We ran r2SCAN+U on RhCr3CoO12 (P-1) and found that its unit cell volume (34 atoms) is 497.1 Å³.
When cinnabar-type CdTe is calculated with PET-OMat-S (machine-learned potential), the unit cell volume is 193.9 Å³, the number of formula units Z is 3 and the volume per atom is 32.32 Å³.